First-principles data

Q: What does r2SCAN meta-GGA give for Pd$_{6}$FeMn in P4/mmm, tetragonal?
A: The average Bader charge of Mn is 0.95 e, the average Bader charge of Fe is 0.85 e and the average Bader charge of Pd is -0.30 e.

Q: What does r2SCAN meta-GGA give for Y3Nb3Ru10B4 in Amm2?
A: The average Bader charge of Y is 1.62 e, the average Bader charge of Nb is 1.24 e, the average Bader charge of Ru is -0.72 e and the average Bader charge of B is -0.36 e.

Task: estimate the r2SCAN meta-GGA result for zinc-blende AlP in F-43m.
Answer: average Bader charge of Al 2.19 e and average Bader charge of P -2.19 e

Task: estimate the r2SCAN meta-GGA result for CaMg4Ag2 in Cmmm.
Answer: average Bader charge of Ca 1.42 e, average Bader charge of Mg 0.81 e and average Bader charge of Ag -2.34 e

Task: estimate the r2SCAN meta-GGA result for ordered Ba$_{0.5}$Ca$_{0.5}$RhN in P$\bar{4}$m2, tetragonal.
Answer: average Bader charge of Ba 1.33 e, average Bader charge of Ca 1.46 e, average Bader charge of Rh -0.11 e and average Bader charge of N -1.29 e

Task: estimate the r2SCAN meta-GGA result for BiNiZr$_{3}$ in P2$_{1}$/m, monoclinic.
Answer: average Bader charge of Zr 1.05 e, average Bader charge of Ni -1.51 e and average Bader charge of Bi -1.65 e

Task: estimate the r2SCAN+rVV10 result for C$_{17}$H$_{38}$N$_{4}$O$_{3}$ in P1, triclinic.
Answer: average Bader charge of C 0.32 e, average Bader charge of H 0.07 e, average Bader charge of O -1.20 e and average Bader charge of N -1.11 e

Q: What does r2SCAN meta-GGA give for CoCaC in P2$_{1}$/c, monoclinic?
A: The average Bader charge of Ca is 1.35 e, the average Bader charge of Co is -0.04 e and the average Bader charge of C is -1.31 e.

Q: What does r2SCAN meta-GGA give for Zn$_{2}$PtMgBa in Imm2, orthorhombic?
A: The average Bader charge of Ba is 1.22 e, the average Bader charge of Mg is 1.42 e, the average Bader charge of Pt is -1.76 e and the average Bader charge of Zn is -0.44 e.

Q: What does r2SCAN meta-GGA give for Co$_{2}$FeTa in P4/mmm, tetragonal?
A: The average Bader charge of Ta is 1.18 e, the average Bader charge of Fe is -0.05 e and the average Bader charge of Co is -0.57 e.

Task: estimate the r2SCAN+rVV10 result for Ba$_{3}$PN in Pmc2$_{1}$, orthorhombic.
Answer: average Bader charge of Ba 1.25 e, average Bader charge of P -1.91 e and average Bader charge of N -1.85 e

Q: What does r2SCAN meta-GGA give for Y2AgSn in P21/m?
A: The average Bader charge of Y is 1.57 e, the average Bader charge of Ag is -1.40 e and the average Bader charge of Sn is -1.74 e.

Task: estimate the r2SCAN+rVV10 result for Nb$_{2}$CrTe$_{6}$ in P$\bar{1}$, triclinic.
Answer: average Bader charge of Cr 0.96 e, average Bader charge of Nb 1.24 e and average Bader charge of Te -0.57 e

Task: estimate the r2SCAN meta-GGA result for Ir$_{3}$RhFe$_{6}$ in P2$_{1}$/m, monoclinic.
Answer: average Bader charge of Fe 0.58 e, average Bader charge of Rh -0.69 e and average Bader charge of Ir -0.94 e

Task: estimate the r2SCAN+rVV10 result for CrBi$_{2}$Tl$_{3}$Te$_{6}$ in C2/m, monoclinic.
Answer: average Bader charge of Tl 0.45 e, average Bader charge of Bi 0.80 e, average Bader charge of Cr 1.05 e and average Bader charge of Te -0.67 e

Task: estimate the r2SCAN meta-GGA result for PdCaSi$_{2}$ in Cmcm, orthorhombic.
Answer: average Bader charge of Ca 1.40 e, average Bader charge of Pd -1.23 e and average Bader charge of Si -0.09 e

Q: What does r2SCAN meta-GGA give for Zn$_{10}$CuPt$_{6}$ in P$\bar{3}$1m, trigonal?
A: The average Bader charge of Pt is -0.94 e, the average Bader charge of Cu is 0.26 e and the average Bader charge of Zn is 0.54 e.

Q: What does r2SCAN meta-GGA give for Sc3Pd2Ag3 in P-62m?
A: The average Bader charge of Sc is 1.61 e, the average Bader charge of Pd is -1.44 e and the average Bader charge of Ag is -0.65 e.

Q: What does r2SCAN+U give for CuPbCs$_{2}$F$_{6}$ in I4/mmm, tetragonal?
A: The average Bader charge of Cs is 0.91 e, the average Bader charge of Pb is 1.58 e, the average Bader charge of Cu is 1.43 e and the average Bader charge of F is -0.81 e.

Q: What does r2SCAN meta-GGA give for TbLiS$_{2}$ in R$\bar{3}$m, rhombohedral?
A: The average Bader charge of Li is 0.91 e, the average Bader charge of Tb is 1.94 e and the average Bader charge of S is -1.43 e.

Task: estimate the r2SCAN meta-GGA result for AuIr$_{3}$La$_{2}$As$_{4}$ in P$\bar{4}$m2, tetragonal.
Answer: average Bader charge of La 1.63 e, average Bader charge of Ir -0.76 e, average Bader charge of Au -0.45 e and average Bader charge of As -0.14 e

Q: What does r2SCAN meta-GGA give for AuSnNb2S4 in P-3m1?
A: The average Bader charge of Au is 0.17 e, the average Bader charge of Sn is 0.43 e, the average Bader charge of Nb is 1.55 e and the average Bader charge of S is -0.93 e.

Task: estimate the r2SCAN meta-GGA result for GaZnAu$_{3}$Cu in P2$_{1}$/m, monoclinic.
Answer: average Bader charge of Cu 0.14 e, average Bader charge of Au -0.46 e, average Bader charge of Zn 0.59 e and average Bader charge of Ga 0.64 e

Q: What does r2SCAN meta-GGA give for La$_{3}$Ca$_{2}$Ge$_{3}$ in P6$_{3}$/mcm, hexagonal?
A: The average Bader charge of Ca is 1.31 e, the average Bader charge of La is 1.27 e and the average Bader charge of Ge is -2.13 e.

Task: estimate the r2SCAN+rVV10 result for Pd$_{3}$SrBa$_{7}$ in Cm, monoclinic.
Answer: average Bader charge of Ba 0.65 e, average Bader charge of Sr 0.85 e and average Bader charge of Pd -1.74 e

Task: estimate the r2SCAN meta-GGA result for BaTiS$_{3}$ (barium titanium sulfide) in Pnma, orthorhombic.
Answer: average Bader charge of Ba 1.53 e, average Bader charge of Ti 1.88 e and average Bader charge of S -1.14 e

Q: What does r2SCAN+rVV10 give for In$_{4}$HgI$_{2}$Br$_{2}$ in C2/m, monoclinic?
A: The average Bader charge of Hg is -0.13 e, the average Bader charge of In is 0.65 e, the average Bader charge of I is -0.57 e and the average Bader charge of Br is -0.67 e.

Task: estimate the r2SCAN meta-GGA result for SnPdCa in P$\bar{6}$2m, hexagonal.
Answer: average Bader charge of Ca 1.38 e, average Bader charge of Pd -1.15 e and average Bader charge of Sn -0.23 e

Task: estimate the r2SCAN meta-GGA result for CoZr$_{3}$B$_{7}$ in Cmcm, orthorhombic.
Answer: average Bader charge of Zr 1.63 e, average Bader charge of Co 0.22 e and average Bader charge of B -0.73 e

Task: estimate the r2SCAN meta-GGA result for VBiPb$_{2}$O$_{6}$ in Pnma, orthorhombic.
Answer: average Bader charge of Pb 1.41 e, average Bader charge of Bi 1.95 e, average Bader charge of V 2.22 e and average Bader charge of O -1.17 e

Q: What does r2SCAN meta-GGA give for Ir$_{12}$Ba$_{7}$B$_{12}$ in R$\bar{3}$m, rhombohedral?
A: The average Bader charge of Ba is 1.25 e, the average Bader charge of Ir is -0.69 e and the average Bader charge of B is -0.01 e.

Q: What does r2SCAN+rVV10 give for Sr5Al2As6 in Pbam?
A: The average Bader charge of Sr is 1.41 e, the average Bader charge of Al is 1.83 e and the average Bader charge of As is -1.79 e.